Calculated properties

Compound	Symmetry	Functional	Remark	Result
CaAgN	P4₂/mmc	PBEsol	-	shear modulus (VRH average) 42.39 GPa; Hill-averaged Young's modulus 109.4 GPa; C11 239.0 GPa; C12 59.01 GPa; C13 37.03 GPa
Zn₂GeTiP₄	I-4	PBEsol+DMFT	-	largest long-lived d-shell local moment in the paramagnetic state 0.000 Bohr magnetons; maximum instantaneous local moment of a d shell 1.482 Bohr magnetons
Sr₂IrRuFe₂Pb₄	C222	r²SCAN	doubtful	frequency of the lowest Γ-point optical mode (negative values denote imaginary frequencies) -71.74 cm⁻¹
Sc₆OsO₁₂	R-3	r²SCAN	-	density 5.04 g cm⁻³; E_compound − E_competing phases 0 meV per atom; E_coh 6.76 eV/atom